formula, symmetry, theory, result
Ag₂GeTe₃, Imm2, r2SCAN+rVV10, unit-cell volume (Z = 2) 369.4 Å³
L12 triiron aluminide, -, MACE-MPA-0 (machine-learned potential), unit cell volume 47.39 Å³; number of formula units Z 1
L10 iron platinum, -, r2SCAN+rVV10, cell volume 27.60 Å³; number of formula units Z 1
CsZn₂I₅, C2, r²SCAN, volume of the conventional unit cell (16 atoms) 683.7 Å³
In4Ga2Al2Sb3As5, Pm, PET-OMAD-S (machine-learned potential), volume of the conventional unit cell 444.3 Å³; number of formula units Z 1
GaIn₄P₂Sb₃, Cm, r²SCAN, unit cell volume 601.4 Å³; number of formula units Z 2; volume per atom 30.07 Å³
Sr₂InSbO₆, C2/m, GGA-PBEsol, unit cell volume (Z = 2) 268.1 Å³
IrPt, I4₁/amd, GGA-PBEsol, cell volume V (8 atoms) 116.1 Å³
AgBSiO₄, I4̄, r²SCAN, unit cell volume 156.9 Å³; number of atoms in the cell 14
Cu₄C₄N₄SeS₃, Cm, r²SCAN, cell volume 562.2 Å³; number of formula units Z 2
Sn₃HgPb₂S₆, P3̄1m, GGA-PBEsol, unit-cell volume (Z = 1) 288.0 Å³
ordered Cd₀.₅Mg₀.₂₅Zn₀.₂₅O, P1, MACE-MPA-0 (machine-learned potential), unit cell volume 231.3 Å³; number of atoms in the cell 16; volume per atom 14.45 Å³